DFT results

GGA-PBEsol predicts that Ru₃CaBaO₁₀ (Cm) (remark: another spin order may be lower) has a total magnetic moment of 0.56 μB per formula unit.
r²SCAN gives CrCoIrPdPtZn3 (P4mm) a magnetic moment per formula unit of 3.3 μB.
r2SCANh predicts that CdK₂SiTe₄ (I-42m) has a total spin moment of 0.00 μB per formula unit.
r2SCAN+rVV10 predicts that AuMn₂KAs₂ (I4mm) has a total spin moment of 0.00 μB per formula unit.
r2SCAN+rVV10 predicts that CoOF (Pca21) has a total magnetic moment of 0.00 μB/formula unit.
r²SCAN predicts that VSbO₃ (R-3) has a magnetic moment per formula unit of 0.00 μB.
r²SCAN gives Be₂MgSe₃ (Cc) a net moment per formula unit of 0.00 μB.
r2SCAN+rVV10 predicts that Pd₃CeSe₄ (Pm-3n) (remark: the magnetic order is undecided) has a net magnetic moment of 0.00 μB per formula unit.
r²SCAN predicts that Pd₂RuHf₃ (P4/mmm) has a magnetic moment of 0.00 μB per formula unit.
r²SCAN predicts that CuTl₂Br₄ (P4/mmm) has a total magnetic moment of 0.00 μB/formula unit.
r2SCAN+U gives ilmenite SnZnO₃ a net magnetic moment of 0.00 μB/formula unit.
r2SCAN+U+rVV10 gives 1T-GeI₂ a total magnetic moment of 0.00 μB per formula unit.
r²SCAN predicts that LiF (Amm2) has a magnetic moment of 0.00 μB/formula unit.
r²SCAN gives Ga₂InOs (Pc) a net moment per formula unit of 0.00 μB.
r2SCAN+U predicts that CaCo₂P₄O₁₄ (P1) has a total magnetic moment of 0.00 μB/formula unit.
r²SCAN gives ScBa₂Cl₇ (P2₁) a total magnetic moment per formula unit of 0.00 μB.